First-principles data

Within r²SCAN+U, hexagonal MnCsF3 is found to have a G of 25.9 GPa, an E of 67.3 GPa, a Poisson's ratio ν of 0.30, a theoretical density of 4.79 g/cm³, a bulk modulus of elasticity of 55.8 GPa and an elastic anisotropy index Aᵁ of 0.02.

Within r2SCAN, C14 Laves phase Cu3Mg2Si is found to have a G of 72.3 GPa, an E of 178 GPa, a Poisson's ratio ν of 0.23, a theoretical density of 5.29 g/cm³, a bulk modulus of elasticity of 110 GPa and an elastic anisotropy index Aᵁ of 0.10.

SnSc3O (P4/mbm) was studied in r2SCAN, where its G equals 51.7 GPa, its E equals 133 GPa, its Poisson's ratio ν equals 0.29, its theoretical density equals 5.07 g/cm³, its bulk modulus of elasticity equals 101 GPa and its elastic anisotropy index Aᵁ equals 0.60.

Sc10Ge3Sb3 (Amm2) was studied in r2SCAN, where its G equals 59 GPa and its E equals 143 GPa.

In2Ir4CaGe4 (I-42m) was studied in r2SCAN, where its G equals 82.5 GPa, its E equals 209 GPa, its Poisson's ratio ν equals 0.27, its theoretical density equals 10.6 g/cm³, its bulk modulus of elasticity equals 149 GPa and its elastic anisotropy index Aᵁ equals 0.33.

Within r2SCAN, Pd3Ca2O8 (R-3m) is found to have a G of 47 GPa and an E of 126 GPa.

Within PBEsol, Zr3O (P6222) is found to have a G of 66 GPa and an E of 170 GPa.

In the lab, LaBO3 (high-temperature monoclinic, P21/m) shows a density of 5.12 g/cm³ (X-ray density). LaBO3 (Cmcm) was studied in r2SCAN, where its G equals 75.1 GPa, its E equals 193 GPa, its Poisson's ratio ν equals 0.28, its theoretical density equals 5.20 g/cm³, its bulk modulus of elasticity equals 146 GPa and its elastic anisotropy index Aᵁ equals 0.12.

Within r²SCAN+rVV10, Sc2Se3 (Fddd) is found to have a G of 37 GPa and an E of 91 GPa.

In experiments on GdTlTe2 (R-3m), the density is 7.26 g/cm³ (α-NaFeO2 type, X-ray density). GdTlTe2 (R-3m) was studied in r²SCAN+rVV10, where its G equals 21.1 GPa, its E equals 52.9 GPa, its Poisson's ratio ν equals 0.25, its theoretical density equals 7.40 g/cm³, its bulk modulus of elasticity equals 35.3 GPa and its elastic anisotropy index Aᵁ equals 1.5.

Within r2SCAN, LiTaIr2 (Fm-3m) is found to have a G of 114 GPa and an E of 296 GPa.

Within r2SCAN, MoTaN2 (P-6m2) is found to have a G of 198 GPa and an E of 501 GPa.

Within r2SCAN, AlNi4Ge3 (Cm) is found to have a G of 71.7 GPa, an E of 187 GPa, a Poisson's ratio ν of 0.30, a theoretical density of 7.57 g/cm³, a bulk modulus of elasticity of 154 GPa and an elastic anisotropy index Aᵁ of 0.32.

SnGa2MgN4 (I-42m) was studied in r2SCAN, where its G equals 84 GPa and its E equals 215 GPa.

Within r2SCAN, InNiCoMn (F-43m) is found to have a G of 74.7 GPa, an E of 191 GPa, a Poisson's ratio ν of 0.28, a theoretical density of 8.80 g/cm³, a bulk modulus of elasticity of 145 GPa and an elastic anisotropy index Aᵁ of 1.1.

Ca2Cu3Ge2 (C2/m) was studied in r2SCAN, where its G equals 38.8 GPa, its E equals 98.5 GPa, its Poisson's ratio ν equals 0.27, its theoretical density equals 5.46 g/cm³, its bulk modulus of elasticity equals 70.4 GPa and its elastic anisotropy index Aᵁ equals 0.39.

Within r2SCAN, GaFe2CrN (C2/m) is found to have a G of 81.3 GPa, an E of 204 GPa, a Poisson's ratio ν of 0.26, a theoretical density of 7.08 g/cm³, a bulk modulus of elasticity of 139 GPa and an elastic anisotropy index Aᵁ of 0.24.

InCuCa2 (P4/mmm) was studied in r2SCAN, where its G equals 22.7 GPa, its E equals 57.1 GPa, its Poisson's ratio ν equals 0.26, its theoretical density equals 4.28 g/cm³, its bulk modulus of elasticity equals 39.4 GPa and its elastic anisotropy index Aᵁ equals 1.1.

K6Mn3Br14 (P3) was studied in r²SCAN+rVV10, where its G equals 5 GPa and its E equals 12 GPa.

Within r2SCAN, SnY6Ge2S3 (C2/m) is found to have a G of 42.1 GPa, an E of 105 GPa, a Poisson's ratio ν of 0.25, a theoretical density of 5.08 g/cm³, a bulk modulus of elasticity of 71.0 GPa and an elastic anisotropy index Aᵁ of 0.84.

CoUB4 (Pbam) was studied in r2SCAN, where its G equals 187 GPa, its E equals 435 GPa, its Poisson's ratio ν equals 0.17, its theoretical density equals 9.76 g/cm³, its bulk modulus of elasticity equals 212 GPa and its elastic anisotropy index Aᵁ equals 0.27.

Ag2Au2Zn (C2/c) was studied in r2SCAN, where its G equals 20 GPa and its E equals 57 GPa.

Within r2SCAN, UO2F2 (R-3m) is found to have a G of 19 GPa and an E of 48 GPa.

Within r2SCAN, Al5Rh4Mn (P4/mmm) is found to have a G of 104 GPa, an E of 261 GPa, a Poisson's ratio ν of 0.25, a theoretical density of 7.49 g/cm³, a bulk modulus of elasticity of 175 GPa and an elastic anisotropy index Aᵁ of 0.37.